First-principles data

When Mg3O4Zn (space group No. 25) is calculated with MACE-MPA-0 (machine-learned potential), the conventional cell volume is 91.15 Å³ and the number of atoms in the cell is 8.